Calculations on Sr6AlSb2 in P-62m with r²SCAN+rVV10 yield a unit cell volume (9 atoms) of 336.3 Å³ and a volume per atom of 37.37 Å³. With GGA-PBEsol, we obtain for In₄N₃P in Pm, #6 a unit cell volume (8 atoms) of 141.0 Å³. Calculations on Hf₃Nb₃Ir₂ in Pmm2, #25 with r²SCAN yield a volume of the conventional unit cell of 144.1 Å³ and a number of formula units Z of 1. Calculations on PtPd₂Cd in P4/mmm, #123 with LDA yield a cell volume V (Z = 1) of 60.43 Å³. With HSE06+D3(BJ), we obtain for In2Sb2SeSTe4 in Cm a unit cell volume of 556.2 Å³ and a number of formula units Z of 2. With rev-vdW-DF2, we obtain for Sn₃C₂Ge in P3m1, #156 a unit cell volume of 240.3 Å³ and a number of formula units Z of 2. With r²SCAN+rVV10, we obtain for Sr₃HoRhO₆ in R3̄c, #167 a unit-cell volume (hexagonal axes) of 922.7 Å³ and a number of formula units Z of 6. With r²SCAN, we obtain for Zn4SSe3 in Pm a unit cell volume of 175.4 Å³ and a number of formula units Z of 1. Calculations on TiVB₄ in P6/mmm, #191 with r²SCAN+SOC yield a conventional cell volume of 48.72 Å³, a number of atoms in the cell of 6 and a volume per atom of 8.121 Å³. Calculations on Zr₂TiC₂ in C2/m, #12 with r²SCAN yield a cell volume (20 atoms) of 291.1 Å³. With r²SCAN+rVV10, we obtain for Tl₂AgTaTe₄ in I4̄2m, #121 a volume of the conventional unit cell (Z = 2) of 505.9 Å³. Calculations on ordered LaMg₀.₅Zn₁.₅ in P3̄m1, #164 with r²SCAN yield a cell volume V of 285.4 Å³ and a number of atoms in the cell of 12. Calculations on Sr2AlSbO6 in Fm-3m with r²SCAN yield a unit cell volume (Z = 4) of 469.6 Å³. Calculations on Ge₄S₂SeTe in P4/mmm, #123 with r²SCAN yield a volume of the conventional unit cell of 177.5 Å³ and a number of formula units Z of 1. Calculations on ZrPt₂In in P4/mmm, #123 with PET-OMAD-S (machine-learned potential) yield a cell volume V (4 atoms) of 71.37 Å³. With r²SCAN, we obtain for Y₃Al₅ in Pnma, #62 a cell volume (Z = 4) of 706.2 Å³.